First-principles data

Q: What does MACE-MPA-0+D3(BJ) (machine-learned potential) give for W2SSe3 in P2/m?
A: The unit-cell volume (12 atoms) is 236.7 Å³ and the volume per atom is 19.73 Å³.